Formula, Space group, Case, Theory, Result, experiment
KCoTe2, No. 164, element: Te, "a learned potential, harmonic, on a structure that the potential relaxed and DFT didn't", "first phononic band gap edge ratio from a machine-learned interatomic potential (upper/lower, 1 when there is no gap) 1.28; zero-point energy from a machine-learned potential 26.3 meV atom⁻¹; MLIP vibrational entropy S_vib at 298 K 149.6 J/(mol K); average vibrational frequency of Te from a machine-learning potential 115 cm-1; MLIP-predicted per-axis RMS thermal displacement of Te atoms at 298 K 0.088 Å", -
Li4ZnCd3As4, No. 215, -, PET-OMAD-S (machine-learned potential), linear CTE α_avg (300 K) 15.68 ppm/°C; overall Grueneisen parameter (T = 300 K) 1.226; Cp (300 K) 283.2 J/(mol K); entropy at 298.15 K 405.0 J/(mol K), -
Rb2KYF6, No. 14, -, "PET-MAD corrected by r2SCAN, by thermodynamic integration", heat of fusion by a potential corrected by DFT 90 kJ/mol; volume change on fusion from a machine-learning potential with DFT corrections 11.2 %; melting temperature 1027 K, -
hexagonal MoP, -, at 8 gigapascals, DFT-PBEsol, entropy at 298.15 K 39.08 J/(mol K), -
LaGa2, No. 191, -, DFT-PBEsol, entropy at 298.15 K 122.19 J/(mol K), -
chalcopyrite MgGeAs2, -, -, DFT-PBEsol, lowest zone-center optical phonon frequency (negative if imaginary) 62.50 cm-1; linear CTE α_avg (300 K) 3.513 ppm/°C; overall Grueneisen parameter (T = 300 K) 0.385; Cp (300 K) 92.40 J/(mol K); entropy at 298.15 K 133.36 J/(mol K), -
Sr2Ge2F, No. 12, -, "PET-MAD, harmonic, at constant volume, on a structure that the potential relaxed and DFT didn't", harmonic phonon heat capacity at 298 K calculated with a machine-learned potential 119.0 J/(mol K), -
BaAc2PdO5, No. 127, element: Ba, "r2SCAN, harmonic", "r2SCAN first phonon gap ω_top/ω_bottom (no gap = 1) 1.26; zero-point energy (ZPE) calculated with r2SCAN 45.1 meV atom⁻¹; lattice vibrational entropy (r2SCAN, T = 298 K) 269.1 J/(mol K); centroid of the Ba-projected phonon DOS calculated with r2SCAN 68 cm-1; Ba-sublattice mean force constant at the r2SCAN level 51 N/m; RMS displacement of Ba along one axis at 0 K (r2SCAN) 0.0462 Å", -
KPd2Br5, Fdd2, -, "a learned potential, harmonic, at constant volume, on a structure that the potential relaxed and DFT didn't", harmonic phonon heat capacity at 298 K calculated with a machine-learned potential 191.2 J/(mol K), -
Ag2HgF4, Pbam, -, "a learned potential, harmonic, on a structure that the potential relaxed and DFT didn't", "first phononic band gap edge ratio from a machine-learned interatomic potential (upper/lower, 1 when there is no gap) 1; zero-point energy from a machine-learned potential 30.4 meV atom⁻¹; MLIP vibrational entropy S_vib at 298 K 266.0 J/(mol K)", -
NaCl, -, -, DFT-PBE, linear CTE α_avg (300 K) 41.15 ppm/°C; overall Grueneisen parameter (T = 300 K) 1.706; Cp (300 K) 51.06 J/(mol K); entropy at 298.15 K 74.32 J/(mol K), "linear thermal expansion coefficient 40 10⁻⁶/K (halite, 273 to 373 K), Grüneisen parameter 1.6, heat capacity 50.5 J/(mol K) (298 K), standard entropy 72.13 J/(mol K) (halite, 298 K)"
K4ZnP2, No. 166, -, PET-OMAD-S (machine-learned potential), lowest zone-center optical phonon frequency (negative if imaginary) 49.73 cm-1; linear CTE α_avg (300 K) 28.08 ppm/°C; basal-plane linear expansion coefficient α⊥ at 300 K 34.61 ppm/°C; CTE ∥ c at 300 K 15.01 ppm/°C; overall Grueneisen parameter (T = 300 K) 1.238; Cp (300 K) 172.34 J/(mol K), -